Calculated properties

formula	symmetry	theory	remark	formation energy [eV per atom]
tetragonal Tl₃Zn₂Cl₂F₅	I4/mmm	r²SCAN+rVV10	-	-2.01
cubic HfPd₂Cd	Fm3̄m	r²SCAN	-	-0.63
orthorhombic La₂Te₂S	Cmc2₁	HSE	-	-2.04
orthorhombic KLi₂P	Pmmn	HSE	-	-0.62
Pd2AgSn	P4/mmm	SCAN	doubtful: it includes the strain energy of another functional's geometry	-0.28
tetragonal TiVS₄	I4₁md	MS-PBEl	doubtful: it includes the strain energy of another functional's geometry	-0.87
monoclinic Mg₁₆Zn₇BeSe₁₆S₈	Pm	r²SCANh	-	-1.35
rhombohedral Cs₃Ag₃Bi₂	R3̄m	r²SCAN+rVV10	-	-0.33